Simulation summary

hexagonal La3NiFeS7 in P63 by r²SCAN -> nearest neighbours (Fe–S) 2.23 Å, nearest neighbours (Ni–S) 2.46 Å, nearest neighbours (La–S) 2.89 Å
hexagonal Ca5Rh19P12 in P-62m by r²SCAN -> nearest neighbours (Rh–P) 2.27 Å, nearest neighbours (Ca–P) 2.95 Å
hexagonal boron bromide in P63/m by r²SCAN+rVV10 -> nearest neighbours (B–Br) 1.90 Å
cubic K2NaAgF6 in Fm-3m by r²SCAN -> nearest neighbours (Ag–F) 2.06 Å, nearest neighbours (Na–F) 2.19 Å, nearest neighbours (K–F) 3.00 Å
monoclinic C4H4KN3O5 in P21/c by r²SCAN+rVV10 -> nearest neighbours (O–H) 0.97 Å, nearest neighbours (N–H) 1.07 Å, nearest neighbours (C–O) 1.23 Å, nearest neighbours (N–N) 1.31 Å, nearest neighbours (C–N) 1.34 Å, nearest neighbours (K–O) 2.74 Å
monoclinic Cs3Pr2ErTe6 in C2/m by r²SCAN+rVV10 -> nearest neighbours (Er–Te) 3.09 Å, nearest neighbours (Pr–Te) 3.20 Å, nearest neighbours (Cs–Te) 3.76 Å
monoclinic Li2Pd(OH)6·2H2O in P21/c by r²SCAN+rVV10 -> nearest neighbours (O–H) 0.98 Å, nearest neighbours (Li–O) 1.92 Å, nearest neighbours (Pd–O) 1.99 Å
tetragonal Ti8Sb in I4/mmm by r²SCAN -> nearest neighbours (Ti–Ti) 2.78 Å, nearest neighbours (Ti–Sb) 2.93 Å
triclinic C26H32N2O2 in P1 by r²SCAN+rVV10 -> nearest neighbours (C–H) 1.08 Å, nearest neighbours (C–N) 1.33 Å, nearest neighbours (C–O) 1.35 Å, nearest neighbours (C–C) 1.38 Å
tetragonal Pt5PbSi in P4/mmm by r²SCAN -> nearest neighbours (Pt–Si) 2.45 Å, nearest neighbours (Pt–Pb) 2.82 Å
monoclinic Na2ZnB2O5 in C2/c by r²SCAN -> nearest neighbours (B–O) 1.35 Å, nearest neighbours (Zn–O) 1.93 Å, nearest neighbours (Na–O) 2.26 Å
FeNi6Pd in P-6m2 by r²SCAN -> nearest neighbours (Ni–Ni) 2.47 Å, nearest neighbours (Fe–Ni) 2.53 Å, nearest neighbours (Ni–Pd) 2.53 Å
monoclinic C7H8FNO2S in P21/c by r²SCAN+rVV10 -> nearest neighbours (H–N) 1.02 Å, nearest neighbours (C–H) 1.08 Å, nearest neighbours (C–F) 1.35 Å, nearest neighbours (C–C) 1.38 Å, nearest neighbours (O–S) 1.44 Å
BaPd2Al in P63/mmc by r²SCAN -> nearest neighbours (Pd–Al) 2.59 Å, nearest neighbours (Ba–Pd) 3.37 Å
monoclinic V3W2 in C2/m by r²SCAN -> nearest neighbours (V–W) 2.60 Å
Li2CeTmSe4 in P2/m by r²SCAN -> nearest neighbours (Li–Se) 2.82 Å, nearest neighbours (Tm–Se) 2.83 Å, nearest neighbours (Ce–Se) 2.94 Å